Computed values

We ran HSE06+SOC on Ge2 S3 (space group Pnma, No. 62) and found that its undoped carriers of each sign (600 K) is 1.2e+16 per cm³ and its undoped carriers of each sign (900 K) is 5.2e+17 per cm³.
When Ga3 Rh1 (space group P4<sub>2</sub>/mnm, No. 136) is calculated with HSE06+SOC, the undoped carriers of each sign (300 K) is 5.5e+20 per cm³, the undoped carriers of each sign (600 K) is 6.1e+20 per cm³ and the undoped carriers of each sign (900 K) is 6.9e+20 per cm³.
When Ca2 In1 N1 (space group Cmcm, No. 63) is calculated with HSE06+SOC, the undoped carriers of each sign (300 K) is 9.5e+20 per cm³, the undoped carriers of each sign (600 K) is 9.9e+20 per cm³ and the undoped carriers of each sign (900 K) is 1e+21 per cm³.
We ran r2SCAN+SOC on AgBiOS (space group P4/nmm) (remark: The undoped crystal's own electrons and holes change the coefficient by 10 μV/K or more up to 10¹⁸ per cm³ at 600 K and up to 10¹⁹ at 900 K, and the second set's often at heavier doping and lower temperature too. Those values, of which some even have their sign reversed, hang on the gap, and on giving electrons and holes the same relaxation time. r2SCAN usually makes a gap too narrow. HSE06 gives these bands a gap of 1.12 eV) and found that its undoped carriers of each sign (600 K) is 7.5e+16 per cm³ and its undoped carriers of each sign (900 K) is 1.5e+18 per cm³.
When Bi2Te3 (space group P-3m1) is calculated with r2SCAN+SOC (remark: The undoped crystal's own electrons and holes change the coefficient by 10 μV/K or more up to 10¹⁹ per cm³ at 300 K, up to 10²⁰ at 600 K and up to 10²⁰ at 900 K, and the second set's often at heavier doping and lower temperature too. Those values, of which some even have their sign reversed, hang on the gap, and on giving electrons and holes the same relaxation time. r2SCAN usually makes a gap too narrow. HSE06 gives these bands a gap of 0.11 eV), the undoped carriers of each sign (300 K) is 1.6e+18 per cm³, the undoped carriers of each sign (600 K) is 1.3e+19 per cm³ and the undoped carriers of each sign (900 K) is 3.6e+19 per cm³.
When Ga2 Ge1 Se1 (space group I-42d, No. 122) is calculated with HSE06+SOC, the undoped carriers of each sign (900 K) is 1.6e+16 per cm³.
When ordered Ga<sub>0.5</sub>Al<sub>0.5</sub>O (space group R-3m, No. 166) is calculated with HSE06+SOC, the undoped carriers of each sign (300 K) is 2.1e+18 per cm³, the undoped carriers of each sign (600 K) is 1.4e+19 per cm³ and the undoped carriers of each sign (900 K) is 3.3e+19 per cm³.
When Ag2CrO4 (space group Fd-3m) is calculated with r2SCAN+SOC (remark: The undoped crystal's own electrons and holes change the coefficient by 10 μV/K or more up to 10¹⁸ per cm³ at 900 K, and the second set's often at heavier doping and lower temperature too. Those values hang on the gap, and on giving electrons and holes the same relaxation time. r2SCAN usually makes a gap too narrow. HSE06 gives these bands a gap of 2.42 eV), the undoped carriers of each sign (900 K) is 1.4e+17 per cm³.
When In2 S1 Te2 (space group Imm2, No. 44) is calculated with r2SCAN+SOC, the undoped carriers of each sign (900 K) is 1.1e+16 per cm³.
We ran HSE06+SOC on Al1 La1 Te2 (space group Pm, No. 6) and found that its undoped carriers of each sign (300 K) is 1e+14 per cm³, its undoped carriers of each sign (600 K) is 7.9e+16 per cm³ and its undoped carriers of each sign (900 K) is 1.1e+18 per cm³.
We ran HSE06+SOC on wurtzite-stannite Cu2HgGeS4 (space group Pmn21) and found that its undoped carriers of each sign (900 K) is 2.5e+16 per cm³.
When Ir1 S1 Sn1 (space group P2<sub>1</sub>/c, No. 14) is calculated with HSE06+SOC, the undoped carriers of each sign (600 K) is 5.1e+16 per cm³ and the undoped carriers of each sign (900 K) is 1.1e+18 per cm³.
When Ga2AlTe3 (space group C2/m) is calculated with HSE06+SOC, the undoped carriers of each sign (900 K) is 1.1e+15 per cm³.
When Ba2CaGa2As4 (space group C2/m) is calculated with r2SCAN+SOC (remark: The undoped crystal's own electrons and holes change the coefficient by 10 μV/K or more up to 10¹⁸ per cm³ at 300 K, up to 10²⁰ at 600 K and up to 10²⁰ at 900 K, and the second set's often at heavier doping and lower temperature too. Those values, of which some even have their sign reversed, hang on the gap, and on giving electrons and holes the same relaxation time. r2SCAN usually makes a gap too narrow. HSE06 gives these bands a gap of 0.52 eV), the undoped carriers of each sign (300 K) is 3.7e+17 per cm³, the undoped carriers of each sign (600 K) is 9.9e+18 per cm³ and the undoped carriers of each sign (900 K) is 4e+19 per cm³.
We ran HSE06+SOC on Cu2ZnSnS4 (space group I-4) and found that its undoped carriers of each sign (900 K) is 1.4e+16 per cm³.
We ran r2SCAN+SOC on WMoSe4 (space group P-3m1) (remark: The undoped crystal's own electrons and holes change the coefficient by 10 μV/K or more up to 10¹⁸ per cm³ at 900 K, and the second set's often at heavier doping and lower temperature too. Those values hang on the gap, and on giving electrons and holes the same relaxation time. r2SCAN usually makes a gap too narrow. HSE06 gives these bands a gap of 1.31 eV) and found that its undoped carriers of each sign (600 K) is 1.3e+16 per cm³ and its undoped carriers of each sign (900 K) is 5.5e+17 per cm³.